Simulation summary

CaIrF₆ (C2/m) | r2SCAN | shortest Ir–F bond length 1.92 Å | shortest Ca–F bond length 2.22 Å